Computed values

[r2SCAN+rVV10] Bi2LuO4Br [P4/mmm, tetragonal]: cell volume V = 134.2 Å³, number of formula units Z = 1
[r²SCAN] NiCo5 [Amm2, orthorhombic]: unit cell volume = 127.3 Å³, number of formula units Z = 2
[r2SCANh] Nb4BiKO4F16 [Pnn2, orthorhombic]: unit cell volume (Z = 2) = 872.0 Å³, volume per atom = 16.77 Å³
[HSE06] Zn6HfMg2 [P6/mmm, hexagonal]: cell volume = 153.5 Å³, number of atoms in the cell = 9
[r²SCAN] Rb2Fr2OBr2 [I4/mmm, tetragonal]: cell volume V (14 atoms) = 563.4 Å³
[r²SCAN] PbZrSr2O6 [R3, rhombohedral] (remark: doubtful): unit cell volume (hexagonal axes, 30 atoms) = 429.7 Å³
[r²SCAN] ordered Cd0.5Hg0.5Se0.5Te0.5 [P3m1, trigonal]: unit cell volume = 387.5 Å³, number of atoms in the cell = 12
[PET-MAD-S 1.6 (machine-learned potential)] ordered Mg0.2Hg0.8Se0.4Te0.6 [I-4m2, tetragonal]: unit cell volume (20 atoms) = 647.4 Å³
[SevenNet-l3i5 (machine-learned potential)] PtRh2Mo3 [P3m1, trigonal]: unit-cell volume = 91.55 Å³, number of atoms in the cell = 6, volume per atom = 15.26 Å³
[PBEsol] HfPdAuGa [F-43m]: cell volume V = 267.5 Å³, number of formula units Z = 4, volume per atom = 16.72 Å³
[PBEsol] BeLiSb [F-43m, cubic]: cell volume = 214.0 Å³, number of atoms in the cell = 12
[LDA] ordered Sn0.25Si0.75 [P3m1, trigonal]: cell volume V = 90.21 Å³, number of atoms in the cell = 4, volume per atom = 22.55 Å³
[PET-OMat-S (machine-learned potential)] MnMoN [C2/c, monoclinic]: cell volume V (Z = 4) = 132.4 Å³
[HSE06] dicalcium cuprate (Ca2CuO3) [Immm, orthorhombic]: cell volume V (Z = 2) = 149.7 Å³
[AM05] HfWO4 [P4/mmm]: unit cell volume (6 atoms) = 61.32 Å³, volume per atom = 10.22 Å³
[PBEsol] CuRh5 [P4/mmm, tetragonal]: volume of the unit cell = 79.19 Å³, number of formula units Z = 1, volume per atom = 13.20 Å³
[MACE-MPA-0 (machine-learned potential)] Ni3Cu3Sn2 [Pmm2]: cell volume V (Z = 1) = 108.9 Å³
[r²SCAN] MoLu3Sm3Te2 [Amm2, orthorhombic]: volume of the conventional unit cell (18 atoms) = 500.6 Å³
[PBE] Pt5Ni3Ge2Si6 [Pm]: cell volume = 234.5 Å³, number of formula units Z = 1
[LDA] ordered Al0.5Ga0.5PO4 [C2, monoclinic]: cell volume V (24 atoms) = 329.0 Å³
[PBEsol] MoWGe2Si2 [I41md]: unit cell volume (24 atoms) = 338.1 Å³
[r²SCAN] B4CO4 [I-4, tetragonal]: cell volume V (18 atoms) = 119.9 Å³, volume per atom = 6.660 Å³
[LDA] BaSrLiReO6 [F-43m]: unit cell volume (40 atoms) = 485.5 Å³
[MACE-MPA-0 (machine-learned potential)] BiBa4I5 [Immm, orthorhombic]: unit-cell volume (Z = 2) = 1011 Å³